DFT results

- SrScSbTe (space group P4/mmm): r2SCAN+rVV10 calculated band-gap energy 0.00 eV
- GaBP2 (space group P3m1), +2% biaxial strain in the (0001) plane: LDA calculated band-gap energy 0.43 eV